Within r²SCAN+rVV10, Fm-3m Na2O(110) on Fm-3m BaO(100), fit 2 is found to have an interfacial work of separation of 0.494 J/m2, a minimum interfacial distance of 2.36 Å and an interfacial dipole of 0.286 eV. tetragonal Sc₅Ru₄Zn (P4/mmm) was studied in r2SCAN meta-GGA, where its bulk modulus B equals 127 GPa.